Mn4GaAl in P-1, (010) surface, ending in Ga over Mn by DFT (r2SCAN) => work function 4.38 eV
ordered GaP₀.₄Sb₀.₆ in Imm2, No. 44 by DFT (r2SCAN) => volume 25.1 Å³/atom
L21 Ni₂MnSn by DFT (r2SCAN) => absorption of a small sphere in water (400 to 700 nm) 17 μm²/μm³, absorption of a small sphere in water (700 to 1350 nm) 9.8 μm²/μm³
MnHBr₄ in P1̄, No. 2 by hybrid DFT (HSE06) => theoretical band gap 1.38 eV